DFT results

CSe2 (carbon diselenide) in No. 60 was studied in rVV10, where its conventional cell volume equals 343.7 Å³, its number of atoms in the cell equals 12 and its volume per atom equals 28.64 Å³.